## HgCd4S4Se (I-4m2)
LDA results
volume of the unit cell: 490.7 Å³
number of formula units Z: 2

## Sr2BiTaO6 (P2_1/c)
vdW-DF-C09 results
volume of the unit cell: 297.1 Å³
number of formula units Z: 2
volume per atom: 14.85 Å³

## Sc5AlN6 (P31m)
PET-OMat-S (machine-learned potential) results
volume of the unit cell (12 atoms): 156.7 Å³
volume per atom: 13.06 Å³

## Ag2LiRhH6 (Fm-3m)
vdW-DF3-opt1 results
volume of the unit cell: 340.9 Å³
number of formula units Z: 4

## Ta2ZnBr6 (C2/m)
rev-vdW-DF2 results
volume of the unit cell (Z = 2): 436.7 Å³

## C9H21Cl2N3OPt (P-1)
r²SCAN+rVV10 results
volume of the unit cell (74 atoms): 674.1 Å³
volume per atom: 9.110 Å³

## CuGaSSe (I2_12_12_1)
PET-OMAD-S (machine-learned potential) results
volume of the unit cell (16 atoms): 316.8 Å³

## Sr2LaSbO6 (C2/m)
HSE06 results
volume of the unit cell (Z = 2): 302.1 Å³

## TlAlPAs (Cc)
PBEsol results
volume of the unit cell (16 atoms): 395.0 Å³

## LiCoAl2 (Fm-3m)
r2SCAN results
volume of the unit cell: 196.3 Å³
number of formula units Z: 4

## vacancy-ordered double perovskite Rb2SeBr6
PBEsol results
volume of the unit cell: 1149 Å³
number of atoms in the cell: 36
volume per atom: 31.92 Å³

## ZrPtSi (F-43m)
LDA results
volume of the unit cell (Z = 4): 221.0 Å³